DFT results

crystal & space group & functional & remark & result \\
\hline
CaTh$_{2}$N$_{3}$ & P-3m1, trigonal & r2SCAN+rVV10 & - & total spin moment 0.00 μB per formula unit \\
Ti3VO8 & Immm & HSE06 & another spin order may be lower & net moment per formula unit 1.00 μB \\
MgTi$_{4}$O$_{9}$ & P-1, triclinic & HSE06 & - & magnetic moment 0.00 μB per formula unit \\
Rb2K4S3 & Ama2 & r2SCAN & - & net magnetic moment 0.00 μB per formula unit \\
Y$_{5}$Se$_{3}$ & Pnma, orthorhombic & r2SCAN & - & total spin moment 0.00 μB per formula unit \\
Sc$_{6}$Rh$_{8}$Pb$_{3}$ & P-3m1, trigonal & r2SCAN & - & total magnetic moment per formula unit 0.00 Bohr magnetons \\
Sr5CaSi2O10 & C2/c & HSE06 & - & net magnetisation 0.00 μB per formula unit \\
RuBr$_{2}$Cl$_{2}$ & Cmmm, orthorhombic & r2SCAN+rVV10 & - & net magnetic moment 0.00 μB per formula unit \\